First-principles data

formula & space group & functional & result \\
\hline
GeSiC & Ima2 & GGA-PBEsol & unit cell volume 162.0 Å³; number of formula units Z 4 \\
InTa2N2 & P-3m1 & r²SCAN & unit cell volume (10 atoms) 134.6 Å³ \\
Er3Cu3Sb4 & I-43d & r²SCANh & unit cell volume 852.0 Å³; number of formula units Z 4 \\
MgCdS2 & R-3m & DFT-LDA & unit cell volume (hexagonal axes) 281.2 Å³; number of formula units Z 3 \\
Ti$_2$GeO$_6$ & P4$_2$/mnm & r²SCAN & unit cell volume 181.0 Å³; number of atoms in the cell 18 \\
WMo$_2$ & P$\bar{1}$ & HISS & unit cell volume (Z = 2) 92.78 Å³ \\
Ti$_3$RuOs$_2$ & P$\bar{3}$m1 & PET-OMAD-S (machine-learned potential) & unit cell volume 85.59 Å³; number of formula units Z 1 \\
Co2AgCu2 & R-3m & EAM (force field) & unit cell volume (hexagonal axes) 193.8 Å³; number of atoms in the cell 15; volume per atom 12.92 Å³ \\
IrRh$_2$Ga$_3$ & P4/mmm & BLYP & unit cell volume 90.51 Å³; number of formula units Z 1 \\
GeSnTe$_2$ & P4/mmm & GAM & unit cell volume (4 atoms) 133.1 Å³ \\
FeCoPt2 & I4/mmm & r²SCAN & unit cell volume 109.3 Å³; number of atoms in the cell 8 \\
orthorhombic dysprosium orthoferrite & - & r²SCAN+U & unit cell volume (20 atoms) 224.8 Å³ \\